compound & space group & method & electric field gradient V$_{zz}$ at V [×10²¹ V/m²] & (V$_{xx}$ − V$_{yy}$)/V$_{zz}$ at the V site & V quadrupolar coupling magnitude [MHz] & V NQR frequency ν$_{NQR}$ (highest line) [MHz] & electric field gradient V$_{zz}$ at N [×10²¹ V/m²] & (V$_{xx}$ − V$_{yy}$)/V$_{zz}$ at the N site \\
\hline
V3Zn3N & Fd-3m & DFT-r2SCAN & -2.45 & 0.49 & 3.08 & 0.644 & -0.08 & 0.00 \\